First-principles data

## Br2I2Li2Zn in P1
SG4 results
conventional cell volume (Z = 1): 214.6 Å³

## CaHgO6Ti2 in C2/c
DFT (r2SCAN) results
conventional cell volume: 575.6 Å³
number of atoms in the cell: 40
volume per atom: 14.39 Å³

## AlCo5NbTi in Pmm2
DFT (r2SCAN) results
conventional cell volume: 95.57 Å³
number of atoms in the cell: 8
volume per atom: 11.95 Å³

## olivine lithium iron phosphate
DFT-PBE results
conventional cell volume: 297.6 Å³
number of formula units Z: 4

## Sn2PbSi in R3m
DFT-PBEsol results
conventional cell volume (hexagonal axes, 12 atoms): 384.9 Å³

## InN6Sc4Y in C2/m
DFT (r2SCAN) results
conventional cell volume (24 atoms): 293.3 Å³
volume per atom: 12.22 Å³

## Ir2Sn2Zn in P-3m1
r2SCAN+SOC results
conventional cell volume (Z = 1): 90.41 Å³
volume per atom: 18.08 Å³

## C22H24S2 in P-1
r2SCAN+rVV10 results
conventional cell volume: 434.4 Å³
number of atoms in the cell: 48

## ZnSnSe2 in Pmn21
r2SCAN+rVV10 results
conventional cell volume (Z = 20): 2009 Å³
volume per atom: 25.11 Å³

## Cs2PtC2 in P-3m1
CHGNet 0.3.0+D3(BJ) (machine-learned potential) results
conventional cell volume: 141.6 Å³
number of formula units Z: 1
volume per atom: 28.32 Å³

## ordered In0.75Ga0.25Se0.5S0.5 in Cm
DFT (LDA) results
remark: doubtful: it relaxed to a cell whose proportions differ from the given one's by over 8%
conventional cell volume (16 atoms): 362.1 Å³
volume per atom: 22.63 Å³

## CGe2 in I-4m2
DFT-PBE results
conventional cell volume: 187.3 Å³
number of formula units Z: 4
volume per atom: 15.61 Å³

## Ti2Pt2S6TeSe in P1
MACE-MPA-0+D3(BJ) (machine-learned potential) results
conventional cell volume: 237.0 Å³
number of atoms in the cell: 12

## CuPY in P-6m2
optPBE-vdW results
conventional cell volume (Z = 1): 53.71 Å³

## strontium iodide (SrI2) in P63/mmc
DFT-PBEsol results
conventional cell volume (Z = 2): 218.6 Å³
volume per atom: 36.43 Å³

## Ca3HfO7Ti in I4mm
DFT (r2SCAN) results
conventional cell volume (Z = 2): 311.7 Å³

## Cs2HgSe in Fm-3m
SevenNet-0 (machine-learned potential) results
conventional cell volume: 648.3 Å³
number of formula units Z: 4

## ClHNa6Se2 in Fm-3m
r2SCAN+rVV10 results
conventional cell volume (Z = 4): 841.6 Å³

## Br2PRb5 in P4/mmm
PET-MAD-S 1.6 (machine-learned potential) results
conventional cell volume (8 atoms): 477.1 Å³
volume per atom: 59.63 Å³

## Na2ZnTe2 in C2/m
r2SCAN+rVV10 results
conventional cell volume (20 atoms): 709.2 Å³
volume per atom: 35.46 Å³

## Na2NiO2 in P-3m1
DFT (r2SCAN) results
conventional cell volume (Z = 1): 71.58 Å³

## Au4CsZr in P6/mmm
DFT (r2SCAN) results
conventional cell volume: 161.3 Å³
number of formula units Z: 1
volume per atom: 26.88 Å³

## AuBr4CsRb in Pmmm
MACE-MPA-0 (machine-learned potential) results
conventional cell volume (Z = 1): 303.6 Å³
volume per atom: 43.38 Å³

## CdMgS2 in R3m
DFT-PBE results
conventional cell volume (hexagonal axes): 298.8 Å³
number of formula units Z: 3

## YGaH4F2 in I4/mmm
SevenNet-0 (machine-learned potential) results
conventional cell volume: 246.6 Å³
number of atoms in the cell: 16

## Si7Ge in P-43m
DFT (r2SCAN) results
conventional cell volume: 163.2 Å³
number of formula units Z: 1

## Be5Au in F-43m
CHGNet 0.3.0 (machine-learned potential) results
conventional cell volume: 231.2 Å³
number of atoms in the cell: 24
volume per atom: 9.633 Å³

## ordered Sr0.25Ca0.75ZrO3 in Pm
rigid-ion Morse (force field) results
conventional cell volume (20 atoms): 263.9 Å³
volume per atom: 13.19 Å³

## Nb3ReRu2 in P-3m1
DFT (r2SCAN) results
conventional cell volume (Z = 1): 95.52 Å³
volume per atom: 15.92 Å³

## BaCaLa2Rh in P4/mmm
DFT (r2SCAN) results
conventional cell volume: 192.9 Å³
number of atoms in the cell: 5

## GeS4Sb2 in R3m
rev-vdW-DF2 results
conventional cell volume (hexagonal axes, 21 atoms): 487.7 Å³

## D022 titanium trialuminide in I4/mmm
DFT-PBEsol results
conventional cell volume: 124.3 Å³
number of formula units Z: 2
volume per atom: 15.54 Å³